r²SCAN with spin–orbit coupling gives electrons in SrZn(OH)4·H2O (P-1) a thermoelectric power at 900 K and a carrier density of 1e+18 cm⁻³ of -539 μV K⁻¹, a thermoelectric power at 900 K and a carrier density of 1e+19 cm⁻³ of -342 μV K⁻¹ and a thermoelectric power at 900 K and a carrier density of 1e+20 cm⁻³ of -159 μV K⁻¹.